Computed values

With r2SCAN meta-GGA, we obtain for PtBaP (P213) a mean Bader charge (Ba) of 1.29 e, a mean Bader charge (Pt) of -0.78 e and a mean Bader charge (P) of -0.51 e.

With r2SCAN meta-GGA, we obtain for Ga3Ni8Mn4Ge (R-3m) a mean Bader charge (Mn) of 0.67 e, a mean Bader charge (Ni) of -0.40 e, a mean Bader charge (Ga) of 0.21 e and a mean Bader charge (Ge) of -0.10 e.

Calculations on TaU2Na3N6 (C2/m) with r2SCAN meta-GGA yield a mean Bader charge (Na) of 0.85 e, a mean Bader charge (U) of 2.36 e, a mean Bader charge (Ta) of 2.55 e and a mean Bader charge (N) of -1.63 e.

With r2SCAN meta-GGA, we obtain for Pt5P2 (C2/c) a mean Bader charge (Pt) of -0.16 e and a mean Bader charge (P) of 0.40 e.

With r2SCAN meta-GGA, we obtain for La3NS3 (Pnma) a mean Bader charge (La) of 1.90 e, a mean Bader charge (N) of -1.67 e and a mean Bader charge (S) of -1.34 e.

Calculations on Au12Mg3Sc (P4/mmm) with r2SCAN meta-GGA yield a mean Bader charge (Sc) of 1.75 e, a mean Bader charge (Mg) of 1.65 e and a mean Bader charge (Au) of -0.56 e.

With r2SCAN meta-GGA, we obtain for Pd2RhSrB (P4/mmm) a mean Bader charge (Sr) of 1.32 e, a mean Bader charge (Rh) of -0.48 e, a mean Bader charge (Pd) of -0.39 e and a mean Bader charge (B) of -0.06 e.

Calculations on U3PtCs2O12 (R-3m) with r2SCAN meta-GGA yield a mean Bader charge (Cs) of 0.92 e, a mean Bader charge (Pt) of 1.80 e, a mean Bader charge (U) of 3.02 e and a mean Bader charge (O) of -1.06 e.

With r2SCAN meta-GGA, we obtain for Ni2HfMg (P4/mmm) a mean Bader charge (Mg) of 1.55 e, a mean Bader charge (Hf) of 1.44 e and a mean Bader charge (Ni) of -1.49 e.

Calculations on InZn2RbCl6 (C2/c) with r²SCAN+rVV10 yield a mean Bader charge (Rb) of 0.87 e, a mean Bader charge (Zn) of 1.17 e, a mean Bader charge (In) of 0.76 e and a mean Bader charge (Cl) of -0.66 e.

With r²SCAN+rVV10, we obtain for Sc2CBr2 (R-3m) a mean Bader charge (Sc) of 1.79 e, a mean Bader charge (C) of -2.19 e and a mean Bader charge (Br) of -0.69 e.

Calculations on CrHg3O5 (Pca21) with r²SCAN+U yield a mean Bader charge (Hg) of 0.81 e, a mean Bader charge (Cr) of 2.17 e and a mean Bader charge (O) of -0.92 e.

Calculations on Ir2Ni2W3 (Cmmm) with r2SCAN meta-GGA yield a mean Bader charge (W) of 0.83 e, a mean Bader charge (Ni) of -0.33 e and a mean Bader charge (Ir) of -0.92 e.

With r2SCAN meta-GGA, we obtain for Ca2Pt7 (R-3m) a mean Bader charge (Ca) of 1.47 e and a mean Bader charge (Pt) of -0.42 e.

With r²SCAN+U, we obtain for Na2BaMnP2O8 (P-3m1) a mean Bader charge (Na) of 0.91 e, a mean Bader charge (Ba) of 1.66 e, a mean Bader charge (Mn) of 1.62 e, a mean Bader charge (P) of 3.86 e and a mean Bader charge (O) of -1.60 e.

Calculations on CsBaRhF6 (F-43m) with r2SCAN meta-GGA yield a mean Bader charge (Cs) of 0.92 e, a mean Bader charge (Ba) of 1.78 e, a mean Bader charge (Rh) of 1.59 e and a mean Bader charge (F) of -0.71 e.